According to r²SCAN, RbH<sub>3</sub>FPO<sub>4</sub> [Pna2<sub>1</sub>, orthorhombic] has a specific isochoric heat capacity c$_{v}$ at T = 298 K of 0.676 J g⁻¹ K⁻¹. At the r²SCAN level, CaZnSiO4·H2O [Cc] (remark: signs depend on the cell's orientation) shows a Pockels coefficient r$_{33}$ of 0.31 pm/V, a Pockels coefficient r$_{21}$ of -0.29 pm/V, a Pockels coefficient r$_{31}$ of -0.22 pm/V and a Pockels coefficient r$_{53}$ of 0.02 pm/V. At the r2SCAN+rVV10 level, SrHg(110) on LaMg(110) shows an interfacial work of separation of 1.69 J m-2, a minimum atom–atom distance between film and substrate of 3.26 angstrom and a ΔΦ (film relative to the substrate) of -0.382 eV. According to PBEsol, MgO [Fm$\bar{3}$m, No. 225] (+4.5% shear strain between [001] and [110]) has a low-frequency dielectric constant of 10.4. When unstrained MgO (Fm-3m) is measured, the static permittivity is 9.8 (bulk).